Computed values

r2SCAN run on Ba3ErNp2O9 [Cm] finished: energy offset ΔE to the next same-spin valence band = 0.05 eV
r2SCAN+rVV10 run on CeSCl [P21/c] finished: energy offset ΔE to the next same-spin valence band = 0.00 eV, splitting between the highest spin-up and highest spin-down valence states = 1.66 eV
r2SCAN+U run on MnZnGe2O6 [C2/c, No. 15] finished: energy offset ΔE to the next same-spin valence band = 0.12 eV
r2SCAN+rVV10 run on EuRbPS4 [P2_1/m, No. 11] finished: energy offset ΔE to the next same-spin valence band = 0.00 eV, splitting between the highest spin-up and highest spin-down valence states = 2.45 eV
r2SCAN run on MnCu2SiSe4 [I-42m, No. 121] finished: energy offset ΔE to the next same-spin valence band = 0.01 eV
r2SCAN+U run on FeZn2TeO6 [P1, No. 1] finished: energy offset ΔE to the next same-spin valence band = 1.09 eV
r2SCAN+U+rVV10 run on MnCd2Cs3Br9 [P-3m1, No. 164] finished: energy offset ΔE to the next same-spin valence band = 0.18 eV
r2SCAN+U run on CeLiFr2Cl6 [Fm-3m, No. 225] finished: energy offset ΔE to the next same-spin valence band = 2.06 eV, splitting between the highest spin-up and highest spin-down valence states = 2.08 eV
r2SCAN+U run on Cu3Fe4CmO12 [Im-3, No. 204] finished: energy offset ΔE to the next same-spin valence band = 0.00 eV
r2SCAN+U run on cobalt metastannate [R3c, No. 161] finished: energy offset ΔE to the next same-spin valence band = 0.00 eV
r2SCAN+U run on MgFe2O4 [C2/m] finished: energy offset ΔE to the next same-spin valence band = 0.16 eV
r2SCAN run on Zn4NiSe5 [P1] finished: energy offset ΔE to the next same-spin valence band = 0.45 eV
r2SCAN+U run on Fe2CrTi3P6O24 [P1, No. 1] finished: energy offset ΔE to the next same-spin valence band = 1.32 eV, splitting between the highest spin-up and highest spin-down valence states = 2.55 eV
r2SCAN run on Gd3NiAlS7 [P63] finished: energy offset ΔE to the next same-spin valence band = 0.00 eV
r2SCAN+U run on NiGeO3 [R-3, No. 148] finished: energy offset ΔE to the next same-spin valence band = 0.00 eV
r2SCAN run on K2CuCdF6 [P4/mmm] finished: energy offset ΔE to the next same-spin valence band = 1.42 eV
r2SCAN+rVV10 run on PtAgH2Cl8 [C2/m, No. 12] finished: energy offset ΔE to the next same-spin valence band = 0.15 eV
r2SCAN run on OsNpCsO6 [Imma, No. 74] finished: energy offset ΔE to the next same-spin valence band = 0.03 eV
r2SCAN+U run on FeCuYBaO5 [P4mm, No. 99] finished: energy offset ΔE to the next same-spin valence band = 0.72 eV
r2SCAN+rVV10 run on PuBe2RbCl8 [R-3, No. 148] finished: energy offset ΔE to the next same-spin valence band = 0.20 eV, splitting between the highest spin-up and highest spin-down valence states = 1.20 eV
r2SCAN run on CuTiP2O8 [P2_1/m, No. 11] finished: energy offset ΔE to the next same-spin valence band = 0.00 eV
r2SCAN+U+rVV10 run on VCa3Br8 [R-3m, No. 166] finished: energy offset ΔE to the next same-spin valence band = 0.00 eV
r2SCAN run on Zr4Cu3SrO12 [Im-3, No. 204] finished: energy offset ΔE to the next same-spin valence band = 0.00 eV
r2SCAN run on NpCuO4 [P2_1/c, No. 14] finished: energy offset ΔE to the next same-spin valence band = 0.08 eV
r2SCAN run on NpAcN3 [R-3c, No. 167] finished: energy offset ΔE to the next same-spin valence band = 0.00 eV
r2SCAN+rVV10 run on GdYH2I4 [P-6m2] finished: energy offset ΔE to the next same-spin valence band = 0.21 eV
r2SCAN+U run on Tl3CdNi2F9 [P-3m1] finished: energy offset ΔE to the next same-spin valence band = 0.12 eV
r2SCAN+U run on MoK2Cl4F2 [P-1, No. 2] finished: energy offset ΔE to the next same-spin valence band = 0.29 eV
r2SCAN run on TaIrMgO6 [P4_2nm, No. 102] finished: energy offset ΔE to the next same-spin valence band = 0.00 eV
r2SCAN run on AmCm3(PO4)4 [Cm, No. 8] finished: energy offset ΔE to the next same-spin valence band = 0.03 eV, splitting between the highest spin-up and highest spin-down valence states = 0.01 eV
r2SCAN+U run on CdCo(AsO4)(OH) [Pnma] finished: energy offset ΔE to the next same-spin valence band = 0.05 eV
r2SCAN+U run on Fe2Sr2O5 [Pbam, No. 55] finished: energy offset ΔE to the next same-spin valence band = 0.00 eV